DFT results

compound	symmetry	system	method	remark	result
V26Hf	Im-3m	-	r2SCAN meta-GGA	-	density 6.61 g/cm³; cohesive energy 4.73 eV/atom; states at Fermi level 0.96 per eV per atom
Al2GaSi2C2N3	Imm2	-	r2SCAN meta-GGA	-	density 3.86 g/cm³; cohesive energy 5.75 eV/atom
MoNb2Ti6	P-3m1	-	r2SCAN meta-GGA	elastically unstable	density 6.12 g/cm³
Ga2ZnPdLa	I-4m2	-	r2SCAN meta-GGA	-	density 7.62 g/cm³
Nb2O4(SeO3)	P21	no spin	r2SCAN+rVV10	-	density 4.62 g/cm³; cohesive energy 5.87 eV/atom
La6O10	C2/m	-	r2SCAN meta-GGA	-	density 5.91 g/cm³; energy above competing phases 70 meV/atom; cohesive energy 6.66 eV/atom
La2O3-Lu2O3-Al2O3-HfO2 glass (27.1 mol% La2O3, 25.4 mol% Lu2O3 and 16.9 mol% Al2O3, balance HfO2)	-	-	r2SCAN+rVV10	a learned potential made the glass	density 7.28 g/cm³
BiTlS2	R-3m	-	r2SCAN+rVV10	-	density 7.40 g/cm³; energy above competing phases -22 meV/atom; cohesive energy 3.25 eV/atom
TiLi6Si	Pmmn	-	r2SCAN meta-GGA	-	density 1.26 g/cm³; energy above competing phases 40 meV/atom; cohesive energy 2.53 eV/atom; states at Fermi level 0.41 per eV per atom
Al2Ni3Ti	P-3m1	-	r2SCAN meta-GGA	-	density 6.28 g/cm³; energy above competing phases 11 meV/atom; cohesive energy 4.94 eV/atom; states at Fermi level 0.55 per eV per atom
GaFe7	I4/mmm	-	r2SCAN meta-GGA	-	density 8.05 g/cm³
InPt2Cs	C2/c	-	r2SCAN meta-GGA	-	density 10.28 g/cm³; energy above competing phases 304 meV/atom; cohesive energy 3.72 eV/atom; states at Fermi level 0.34 per eV per atom
VK3O4	P2_13	-	r2SCAN meta-GGA	-	density 2.73 g/cm³; energy above competing phases 17 meV/atom; cohesive energy 4.68 eV/atom
La2O3-SiO2 glass (47.1 mol% La2O3, balance SiO2)	-	-	a learned potential	-	density 5.138 g/cm³; number density 65.871 atoms/nm³; mean coordination of the cations 6.108
Sc3AsSe6	Cm	-	r2SCAN+rVV10	-	density 4.63 g/cm³; energy above competing phases 108 meV/atom; cohesive energy 4.60 eV/atom
As3Se2S2	C2/m	-	r2SCAN meta-GGA	-	density 4.338 g/cm³; mean distance to the nearest neighbour 2.452 Å; lattice constant a 15.25 Å; lattice constant b 3.635 Å; lattice constant c 6.675 Å; β of the conventional cell 112.4 °